First-principles data

Task: estimate the HSE06 result for beta-K2SO4-type dirubidium tetrachlorocobaltate.
Answer: optical permittivity ε_opt 2.57, refr. index 1.60, optical birefringence 0.023, reflectance in the transparent region below the gap 0.054 and electronic polarisability 16.8 Å³ per formula unit

Q: What does LDA give for monoclinic Ta2IrAl5 (C2/m) (+3.6% uniaxial strain along [010])?
A: The N(E) within ~0.2 eV of EF is 0.559 states/eV per atom.

Q: What does r²SCAN+rVV10 give for SrBr2 (P4/n)?
A: The energy above the convex hull is 0.0 meV atom⁻¹, the cohesion energy is 4.06 eV atom⁻¹ and the crystal density is 4.33 g/cm3.
Measurements on SrBr2 (P4/n) find a cohesive energy of 263.6 kcal/mol and a density of 4.216 g/cm³ (tetragonal, 298 K).

Task: estimate the AM05 result for tetragonal WCr2PtC (P4/mmm) (+0.5% biaxial strain in the (001) plane).
Answer: magnetization M 0.00 μ_B/atom

Task: estimate the PBEsol result for tetragonal RhNi3 (100) (I4/mmm) (5.3 Å film).
Answer: magnetization M 0.72 μ_B/atom

Task: estimate the r²SCAN+SOC result for monoclinic BaAl2As2 (P2_1/c) (remark: The undoped crystal's own electrons and holes change the coefficient by 10 μV/K or more up to 10¹⁸ per cm³ at 900 K, and the second set's often at heavier doping and lower temperature too. Those values hang on the gap, and on giving electrons and holes the same relaxation time. r2SCAN usually makes a gap too narrow. HSE06 gives these bands a gap of 1.51 eV).
Answer: intrinsic Seebeck coefficient at 600 K with DOS scattering -458 μV/K and intrinsic Seebeck coefficient at 900 K with DOS scattering -262 μV/K

Task: estimate the r2SCAN result for hexagonal TmCuAl (P-62m).
Answer: crystal density 7.90 g/cm3, energy above the lowest-energy combination of other phases -66 meV atom⁻¹ and density of states at the Fermi level 0.56 per eV per atom

Task: estimate the HSE06 result for Pd7Cd (Fm-3m) (+2.4% uniaxial strain along [110]).
Answer: computed band-gap energy 0.00 eV

Q: What does r2SCAN give for cubic Ni3Ga7 (211) (Im-3m) (no spin)?
A: The WF is 4.38 eV.

Q: What does r2SCAN give for orthorhombic Sc3Pt4Sn4 (Immm)?
A: The mean Bader effective charge QB of Sc is 1.59 e, the mean Bader effective charge QB of Pt is -1.20 e and the mean Bader effective charge QB of Sn is 0.00 e.

Task: estimate the PBEsol result for monoclinic PbSi4O9 (C2).
Answer: lowest zone-center optical phonon frequency (negative if imaginary) 56.29 1/cm, mean electronic dielectric constant ε∞ 3.545 and n∞ (orientational average) 1.883

Q: What does PBEsol+DMFT give for orthorhombic Ba2Mn4PbGe3 (Amm2)?
A: The largest lasting magnetic moment of any d shell in the paramagnetic regime is 2.639 μB and the largest instantaneous d-electron local moment is 3.062 μB.

Task: estimate the r2SCAN result for NbCuGe (Pnma).
Answer: L* 77, a* (CIELAB colour) 0.00, colour coordinate b* 2 and C* 2

Q: What does r²SCAN+SOC give for electron carriers in orthorhombic YAsS (Pnma) (remark: The undoped crystal's own electrons and holes change the coefficient by 10 μV/K or more up to 10¹⁹ per cm³ at 300 K, up to 10²⁰ at 600 K and up to 10²⁰ at 900 K, and the second set's often at heavier doping and lower temperature too. Those values hang on the gap, and on giving electrons and holes the same relaxation time. r2SCAN usually makes a gap too narrow)?
A: The Seebeck coefficient S at T = 600 K and doping concentration 1e+18 cm⁻³ is -74 μV/K, the Seebeck coefficient S at T = 600 K and doping concentration 1e+19 cm⁻³ is -119 μV/K, the Seebeck coefficient S at T = 600 K and doping concentration 1e+20 cm⁻³ is -159 μV/K and the Seebeck coefficient S at T = 600 K and doping concentration 1e+21 cm⁻³ is -45 μV/K.

Q: What does sX-LDA give for GaBP2 (P3m1) (+2.4% biaxial strain in the (10-10) plane, other dimensions held)?
A: The computed band-gap energy is 0.47 eV.

Task: estimate the r²SCAN+rVV10 result for kawazulite (Bi2Te2Se).
Answer: volume 33.1 Å3/atom

Task: estimate the r2SCAN result for Se substituting for N (site 2 of 3) in SrZnC2N4 (P21/m) (1 in 16) (remark: doubtful: the cell isn't fully relaxed).
Answer: total spin magnetic moment of the cell 1 μB and largest atomic spin magnetic moment 0.199 μB

Q: What does PET-OMat-S (machine-learned potential) give for rhombohedral PbMgSe2 (R-3m) (P-1 order with 50% unlike pairs)?
A: The volume is 25.4 Å3/atom.

Q: What does HSE06 give for tetragonal MnFe2ZnN (P4/mmm)?
A: The magnetization M is 1.73 μ_B/atom.

Task: estimate the r2SCAN result for trigonal CsKNaSb (P-3m1) (-4.5% uniaxial strain along [11-20], other dimensions held).
Answer: total energy per atom referenced to zero strain 8.373 meV atom⁻¹ and longitudinal stress in uniaxial tension (+) or compression (−) -1.500 GPa

Task: estimate the r2SCAN result for thomsenolite (NaCaAlF6·H2O).
Answer: B/G 2.02, longitudinal elastic wave velocity (vl) 6.24 km/s, shear-wave speed cs 3.40 km/s, average acoustic velocity 3.80 km/s, θ_Debye 522 K and minimal lattice thermal conductivity (k_min) 1.5 W m-1 K-1

Q: What does HSE06+SOC give for In2GeTe4 (I-4)?
A: The intrinsic conductivity per unit relaxation time (σ/τ) at T = 600 K is 0.00094 ×10¹⁸ per Ω m s and the intrinsic conductivity per unit relaxation time (σ/τ) at T = 900 K is 0.042 ×10¹⁸ per Ω m s.

Q: What does r2SCAN give for tetragonal TiPt8 (110) (I4/mmm)?
A: The specific surface energy is 1.90 J/m2.

Q: What does r²SCAN+rVV10 shifted to the HSE06 gap give for monoclinic C10H14NO5P (P2_1)?
A: The energy at which direct absorption first reaches 1 per micrometre is 5.16 eV, the computed onset–gap separation (E_onset − E_gap) is 0.53 eV, the energy at which direct absorption first reaches 10 per micrometre is 5.52 eV, the α_dir(589 nm) is 0.00 per μm and the ideal solar cell efficiency for a 0.5 μm thick absorber with direct absorption only is 0.0 %.